First-principles data

Stillinger-Weber (force field) gives Cd7Se3Te4 [R3m] a unit cell volume (hexagonal axes) of 1310 Å³ and a number of atoms in the cell of 42.